DFT results

The (N_O–N_O) defect complex in zincite (ZnO) was studied in HSE06 (remark: the host may rearrange around N_O–N_O(+3); shallow levels aren't counted), where its highest stable charge equals 3 e. Holes in LaTe2 (Pma2) was studied in HSE06 + spin-orbit coupling, where its Seebeck coefficient at 300 K (doping 1e+18 per cm³) equals 132 μV/K, its Seebeck coefficient at 300 K (doping 1e+19 per cm³) equals 139 μV/K, its Seebeck coefficient at 300 K (doping 1e+20 per cm³) equals 104 μV/K and its Seebeck coefficient at 300 K (doping 1e+21 per cm³) equals 12 μV/K.